crystal & space group & system & theory & remark & surface energy [J/m2] \\
\hline
GaAlNP & R3m & (11-20) facet, thickness t = 5.2 Å & PBE+D4 & doubtful: it includes the strain energy of another functional's geometry & 1.0 \\
Hf3C2N & C2/m & (100) facet, thickness t = 13.7 Å & DFT-PBE & doubtful: it includes the strain energy of another functional's geometry & 1.6 \\
Ba2Pd3Tl & R-3m & (0001) facet & DFT-r2SCAN & - & 0.6 \\
HfPdPb & P4mm & (001) surface & r²SCAN+rVV10 & - & 0.5 \\
CuTe2Br & P2_1/c & (010) facet, thickness t = 12.0 Å & DFT-PBE & - & 0.2 \\
ordered Sn0.5Si0.5O2 & Cmmm & (010) facet, thickness t = 16.1 Å & DFT-PBEsol & - & 1.3 \\
TiMo2Si6 & C222 & (001) facet, thickness t = 12.9 Å & PET-MAD-S 1.6 (machine-learned potential) & - & 2.0 \\
RaAl2Ge2 & P4/nmm & (201) facet & DFT-r2SCAN & - & 0.6 \\
Zn16TeS15 & I-43m & (100) surface & DFT-r2SCAN & - & 0.9 \\
LiCu2P2 & I4/mmm & (101) facet & r²SCAN+rVV10 & - & 0.9 \\
K2ThC6 & C2/c & (100) facet & r²SCAN+rVV10 & - & 0.3 \\
TiClF & P6_3/mmc & (11-20) facet, thickness t = 4.0 Å & SevenNet-0 (machine-learned potential) & - & 0.2 \\